{"formula": "monoclinic Y-Rh-Bi compound Y₂RhBi", "sg": "P2₁/m", "xc": "r2SCAN+rVV10", "volume [Å3/atom]": 25.2}
{"formula": "Sr2RhPd3Ge4", "sg": "P-4m2", "xc": "r2SCAN meta-GGA", "g(EF) [per eV per atom]": 0.55}
{"formula": "CaPd2Zn10", "sg": "Fmmm", "xc": "r2SCAN meta-GGA", "enthalpy of formation [eV per atom]": -0.29}
{"formula": "tetragonal Ta-Ru compound Ta₄Ru", "sg": "I4/m", "case": "(110) surface, 10.2 Å thick", "xc": "r2SCAN+D3(BJ)-ATM", "work function [eV]": 4.07}